Computed values

Task: estimate the r2SCAN+rVV10 with HSE06 band edges result for Sr2PdO3 (101) [Immm] on BaTe3 (100) [P-42_1m].
Answer: valence band discontinuity ΔEv (positive if higher in Sr2PdO3) 0.25 eV and conduction band discontinuity ΔEc (positive if higher in Sr2PdO3) 0.90 eV

Task: estimate the r2SCAN+rVV10 with HSE06 band edges result for SrGeTeO6 (11-22) [P312] on Mg2Si (111) [Fm-3m].
Answer: valence band discontinuity ΔEv (positive if higher in SrGeTeO6) -3.86 eV and conduction band discontinuity ΔEc (positive if higher in SrGeTeO6) 0.846 eV

Task: estimate the r2SCAN+rVV10 with HSE06 band edges result for CuGaSe2 (110) [I-42d] on BP (110) [F-43m].
Answer: valence band discontinuity ΔEv (positive if higher in CuGaSe2) -0.177 eV and conduction band discontinuity ΔEc (positive if higher in CuGaSe2) -0.764 eV

Task: estimate the r2SCAN+rVV10 result for CuBr (110) [F-43m] on Si3Ge (112) [P-4m2] [diamond structure (110)] (remark: not checked against measurements).
Answer: valence band discontinuity ΔEv (positive if higher in CuBr) -0.04 eV and conduction band discontinuity ΔEc (positive if higher in CuBr) 0.38 eV